With r2SCAN, we obtain for Zr2Cu2In (Cmmm) (remark: metallic, and in good metals electrons carry most of the heat) a B/G of 2.18, a longitudinal sound velocity vL of 4.83 km/s, a S-wave velocity VS of 2.58 km/s, a mean sound speed of 2.88 km/s, a θD of 326 K and a minimum phonon thermal conductivity of 0.81 W/mK.
Calculations on a Dy antisite on the Na site in Na3DyCl6 (P21/c) (Wyck. 4e, frac. coords 0.21 0.09 0.74, defect's lowest-energy growth limit) with r2SCAN+rVV10 with HSE06 band edges yield a formation energy with the Fermi level at midgap of -2.09 eV.